tetragonal ZrSiS(001)/monoclinic Rb$_2$PaF$_7$(20-1) was studied in r2SCAN+rVV10 (remark: this method failed a lab check: work of separation), where its W$_{sep}$ equals 0.41 J/m².
Within r2SCAN+rVV10, I-42d AgGaSe2(101) on I-42d MgGeAs2(101), fit 2 is found to have a W$_{sep}$ of 0.84 J/m², a minimum film–substrate interatomic distance of 2.48 Å and an interfacial dipole shift of 0.72 eV.
Within r2SCAN+rVV10, tetragonal CoPt(101)/hexagonal BeO(10-10) (remark: this method failed a lab check: work of separation) is found to have a W$_{sep}$ of 1.79 J/m².
Within r2SCAN+rVV10, monoclinic MoO$_2$(10-1)/hexagonal La(0001) is found to have a W$_{sep}$ of 3.41 J/m², a shortest distance across the interface of 2.25 Å and a junction contact potential of 1.40 eV.
rutile-type RuO$_2$(100)/hexagonal Ti$_2$AlC(0001), coincidence cell 2 was studied in r2SCAN+rVV10, where its W$_{sep}$ equals 5.94 J/m², its shortest distance across the interface equals 1.89 Å and its junction contact potential equals 0.965 eV.
Within r2SCAN+rVV10, cubic ZrRh$_3$(100)/hexagonal InN(10-10) (remark: this method failed a lab check: work of separation) is found to have a W$_{sep}$ of 2.91 J/m².
Within r2SCAN+rVV10, PuBr3-type DyCl$_3$(001)/tetragonal CuBSe$_2$(110) is found to have a W$_{sep}$ of 0.184 J/m², a shortest distance across the interface of 3.31 Å and an interface dipole potential step ΔV of 0.0821 eV.
3C-Ag(100)/t-ZrO$_2$(001) was studied in r2SCAN+rVV10 (remark: this method failed a lab check: work of separation), where its W$_{sep}$ equals 0.641 J/m².
Within r2SCAN+rVV10, tetragonal Mo$_2$N(001)/tetragonal Ba$_2$SnO$_4$(001) (remark: this method failed a lab check: work of separation) is found to have a W$_{sep}$ of 1.06 J/m².
Within r2SCAN+rVV10, cubic RuAl(100)/tetragonal NiF$_2$(100) (remark: this method failed a lab check: work of separation) is found to have a W$_{sep}$ of 1.61 J/m².
Within r2SCAN+rVV10, hexagonal CdSe(10-10)/hexagonal PrBr$_3$(11-20) is found to have a W$_{sep}$ of 0.316 J/m², a shortest distance across the interface of 2.83 Å and an interface dipole potential step ΔV of -0.0684 eV.
Within r2SCAN+rVV10, D03 LaMg$_3$(110)/α-CaF$_2$(110) (remark: this method failed a lab check: work of separation) is found to have a W$_{sep}$ of 0.69 J/m².
Pbca PdSe2(001) on Fm-3m Xe(110) was studied in r2SCAN+rVV10, where its W$_{sep}$ equals 0.13 J/m², its shortest distance across the interface equals 3.83 Å and its interface dipole potential step ΔV equals 0.12 eV.
Within r2SCAN+rVV10, F-43m YPtSb(110) on Pa-3 SrN2O6(110) is found to have a W$_{sep}$ of 1.28 J/m², a shortest distance across the interface of 2.09 Å and an interface dipole potential step ΔV of -0.31 eV.
Within r2SCAN+rVV10, body-centered cubic Na(110)/hexagonal NbSi$_2$(0001) is found to have a W$_{sep}$ of 1.06 J/m², a shortest distance across the interface of 2.90 Å and a junction contact potential of -1.15 eV.
P21/m ZrS3(001) on Ia-3 Ho2O3(110) was studied in r2SCAN+rVV10, where its W$_{sep}$ equals 0.51 J/m², its shortest distance across the interface equals 2.98 Å and its interface dipole potential step ΔV equals 0.04 eV.
Within r2SCAN+rVV10, Pt$_3$Sn(111) on SrHfO$_3$(001) (orthorhombic perovskite type) (remark: this method failed a lab check: a work of adhesion's change between two substrates) is found to have a W$_{sep}$ of 1.23 J/m², a W$_{adh}$ (upper limit 2 × metal surface energy) of 1.23 J/m² and an angle of contact of 106 °.
NaCl-type GdSb(100)/fcc Cu(100), coincidence cell 3 was studied in r2SCAN+rVV10, where its W$_{sep}$ equals 1.90 J/m², its shortest distance across the interface equals 2.55 Å and its junction contact potential equals -0.516 eV.
R-3m HgIn(10-14) on P4/mmm MnPt(110) was studied in r2SCAN+rVV10, where its W$_{sep}$ equals 2.41 J/m², its shortest distance across the interface equals 2.75 Å and its junction contact potential equals -0.38 eV.
Within r2SCAN+rVV10, cubic Rb$_3$AuO(110)/cubic Li$_2$AgSb(110) is found to have a W$_{sep}$ of 0.25 J/m², a shortest distance across the interface of 3.44 Å and an interface dipole potential step ΔV of -2.01 eV.
full-Heusler Co$_2$FeGa(110)/tetragonal BaTiO$_3$(110) was studied in r2SCAN+rVV10 (remark: this method failed a lab check: work of separation), where its W$_{sep}$ equals 1.24 J/m².
Within r2SCAN+rVV10, trigonal TiS$_2$(0001)/cubic RbBr(100) is found to have a W$_{sep}$ of 0.240 J/m², a shortest distance across the interface of 3.41 Å and an interface dipole potential step ΔV of 0.523 eV.
Within r2SCAN+rVV10, P63/mmc Zr(0001) on Fm-3m Li2Se(111) (remark: this method failed a lab check: work of separation) is found to have a W$_{sep}$ of 0.781 J/m².
monoclinic Ba$_2$TiO$_4$(001)/stannite-type Ag$_2$ZnSnS$_4$(110) was studied in r2SCAN+rVV10, where its W$_{sep}$ equals 0.73 J/m², its shortest distance across the interface equals 2.26 Å and its interface dipole potential step ΔV equals -2.54 eV.